DFT results

monoclinic C4H10Cl2N6O4Zn (P21/c); r²SCAN; shortest distance from H to its first shell of neighbours 1.012 Å; longest distance from H to its first shell of neighbours 1.023 Å